Calculated properties

1. Ca<sub>2</sub>Pt<sub>3</sub>CuSi<sub>4</sub> (#115): DFT-r2SCAN unscreened plasma frequency 4.9 eV, root mean square electron velocity on the Fermi surface 0.65 ×10⁶ m/s, logarithmic moment ω<sub>ln</sub> of the Eliashberg function 12 meV, α²F(ω)/ω-weighted RMS phonon energy 20 meV, electron-phonon coupling constant λ times mean square phonon energy 220 meV², phonon energy at which the cumulative electron-phonon coupling λ(ω) reaches half its total 10 meV
2. SrRu<sub>2</sub>B<sub>2</sub> (#139): DFT-r2SCAN plasma energy ħω_p along a 3.0 eV, plasma energy along the c axis 1.0 eV
3. Sc2AsTe (P63/mmc): PBEsol with spin–orbit coupling unscreened plasma frequency 3.3 eV, root mean square electron velocity on the Fermi surface 0.42 ×10⁶ m/s, spin-summed Fermi-level DOS 0.52 per eV per atom, electron–phonon coupling constant λ 0.21, λ<sub>tr</sub> 0.24, energy below which phonons contribute 50% of the transport coupling constant λ<sub>tr</sub> 24 meV
4. SrSnP (#129): PBEsol with spin–orbit coupling plasma energy ħω_p along a 4.8 eV, plasma energy along the c axis 2.1 eV
5. NbNiP2 (Pnma): DFT-r2SCAN plasma energy ħω_p along a 3.0 eV, ω<sub>p</sub> (E ∥ b) 2.7 eV, plasma energy along the c axis 2.4 eV
6. Ti<sub>2</sub>P (#189): DFT-r2SCAN unscreened plasma frequency 2.3 eV, root mean square electron velocity on the Fermi surface 0.20 ×10⁶ m/s, logarithmic moment ω<sub>ln</sub> of the Eliashberg function 24 meV, α²F(ω)/ω-weighted RMS phonon energy 27 meV, electron-phonon coupling constant λ times mean square phonon energy 480 meV², phonon energy at which the cumulative electron-phonon coupling λ(ω) reaches half its total 23 meV
7. EuIrSn<sub>2</sub> (#63): DFT-PBEsol plasma energy ħω_p per spin 1.9 eV, N(E<sub>F</sub>) per spin 0.31 per eV per atom, electron-phonon coupling strength for carriers of either spin 0.19, transport e-ph coupling strength for each spin direction 0.20
8. cubic Laves phase LaAl2 (Fd-3m): DFT-r2SCAN unscreened plasma frequency 3.8 eV, root mean square electron velocity on the Fermi surface 0.45 ×10⁶ m/s, spin-summed Fermi-level DOS 0.60 per eV per atom, electron–phonon coupling constant λ 0.63, λ<sub>tr</sub> 0.61, energy below which phonons contribute 50% of the transport coupling constant λ<sub>tr</sub> 12 meV
9. La<sub>2</sub>CuSb<sub>4</sub> (#115): PBEsol with spin–orbit coupling unscreened plasma frequency 4.3 eV, root mean square electron velocity on the Fermi surface 0.68 ×10⁶ m/s, spin-summed Fermi-level DOS 0.41 per eV per atom, electron–phonon coupling constant λ 0.34, λ<sub>tr</sub> 0.41, energy below which phonons contribute 50% of the transport coupling constant λ<sub>tr</sub> 12 meV
10. Sr3Al2Si2 (Immm): DFT-r2SCAN plasma energy ħω_p along a 3.0 eV, ω<sub>p</sub> (E ∥ b) 2.6 eV, plasma energy along the c axis 0.74 eV
11. Zr2Zn3Ga3 (Pmmm): DFT-r2SCAN plasma energy ħω_p along a 5.5 eV, ω<sub>p</sub> (E ∥ b) 5.4 eV, plasma energy along the c axis 5.2 eV
12. Hf<sub>3</sub>C<sub>2</sub>N (#71): DFT-r2SCAN unscreened plasma frequency 5.8 eV, root mean square electron velocity on the Fermi surface 0.95 ×10⁶ m/s, spin-summed Fermi-level DOS 0.18 per eV per atom, electron–phonon coupling constant λ 0.36, λ<sub>tr</sub> 0.43, energy below which phonons contribute 50% of the transport coupling constant λ<sub>tr</sub> 26 meV